Q: What does r²SCAN+rVV10 give for the (110) tetragonal Ca2 S4 Sn1 surface (I$\bar{4}$2d)?
A: The surface energy is 0.64 J/m2.

Q: What does MEAM (force field) give for the (10$\bar{1}$1) rhombohedral Co1 Ni4 surface (R$\bar{3}$m) (4.2 Å film)?
A: The surface energy is 1.99 J/m2.

Task: estimate the r²SCAN+U result for a (110) slab of BaSrMnWO6 (F-43m, no. 216) (terminated by 2 O over BaSrMnWO2).
Answer: surface energy 0.96 J/m2

Task: estimate the r2SCAN meta-GGA result for the (010) surface of MgAl2O4 (P2/c).
Answer: surface energy 2.03 J/m2
When MgAl2O4 (spinel, Fd-3m) is measured, the mean surface energy is 1.8 J/m² (surface enthalpy, average over faces, derived indirectly, oxide melt solution calorimetry).